DFT results

1. monoclinic ZrCu₂Te₃ in C2/m: DFT (r2SCAN) unit cell volume 611.0 Å³, number of formula units Z 4, volume per atom 25.46 Å³
2. cubic PtAc in Fm-3m: DFT (PBE) unit cell volume 240.4 Å³, number of formula units Z 4, volume per atom 30.05 Å³
3. KLa2GdO4I2 in P4/mmm: r2SCAN+rVV10 unit cell volume 230.9 Å³, number of atoms in the cell 10, volume per atom 23.09 Å³
4. monoclinic Co₂SmO₂ in C2/m: DFT (r2SCAN) unit cell volume 123.0 Å³, number of formula units Z 2
5. cubic PtCo in Pm-3m: DFT (LDA) unit cell volume 25.50 Å³, number of formula units Z 1
6. monoclinic CuNi₃Co₄ in P2/m: MACE-MPA-0 (machine-learned potential) unit cell volume (Z = 1) 88.54 Å³, volume per atom 11.07 Å³
7. Na2TiN2 in P-3m1: GAM unit cell volume (Z = 1) 75.45 Å³
8. triclinic Fe₂K₁₄O₉ in P1: PBE+U unit cell volume (Z = 1) 570.0 Å³